Ti8CN4 (P-4m2), dilute Rh solute; r2SCAN; solution energy of Rh 1.13 eV; E_sol(Rh) at the solubility limit 2.42 eV; volume change per Rh solute atom -1.9 Å³